Cs3Hg2PdF9 (P-3m1) / r²SCAN / unit cell volume (Z = 1) 276.3 Å³
V2AsSe2 (C2/m, #12) / r²SCAN+rVV10 / unit cell volume 376.0 Å³ / number of atoms in the cell 20